Computed values

- NiHfSi3 (space group Cmmm): DFT (r2SCAN) density 7.27 g cm⁻³, ΔE vs. competing phases 31 meV atom⁻¹, cohesive energy of the solid 5.54 eV/atom, density of states at the Fermi level 0.18 per eV per atom
- SnNa2Se3 (space group C2/m): r2SCAN+rVV10 density 4.62 g cm⁻³, cohesive energy of the solid 3.26 eV/atom [measured: SnNa2Se3 (orthorhombic): density = 3.86 g/cm³ (single crystal, calculated from X-ray cell)]
- CrF3 (space group Fddd): r2SCAN+U density 3.71 g cm⁻³, ΔE vs. competing phases 61 meV atom⁻¹ [measured: CrF3 (rhombohedral, R-3c): density = 3.8 g/cm³]
- KSnBr3 (potassium tin tribromide) (space group R-3): r2SCAN+rVV10 density 3.48 g cm⁻³, ΔE vs. competing phases 43 meV atom⁻¹, cohesive energy of the solid 3.03 eV/atom
- Ga2NbZr2 (space group P4/mbm): DFT (r2SCAN) density 7.28 g cm⁻³, ΔE vs. competing phases 50 meV atom⁻¹, cohesive energy of the solid 5.25 eV/atom, density of states at the Fermi level 0.73 per eV per atom
- PbGeS3 (space group P21/c): r2SCAN+rVV10 density 5.02 g cm⁻³, ΔE vs. competing phases -14 meV atom⁻¹, cohesive energy of the solid 3.82 eV/atom [measured: density = 5.05 g/cm³ (monoclinic)]
- MnAl5P6O24 (space group F222): DFT (r2SCAN) density 1.46 g cm⁻³, ΔE vs. competing phases 47 meV atom⁻¹, cohesive energy of the solid 5.77 eV/atom
- Ca3TeO6 (space group P21/c): DFT-PBEsol density 4.43 g cm⁻³